DFT (r2SCAN) predicts that laurionite-type Pb(OH)I has an elastic constant (C11) of 35.4 GPa, an elastic constant (C12) of 16.7 GPa, an elastic constant (C13) of 16.5 GPa, an elastic constant (C22) of 53.0 GPa, an elastic constant (C23) of 15.8 GPa and an elastic constant (C33) of 39.5 GPa.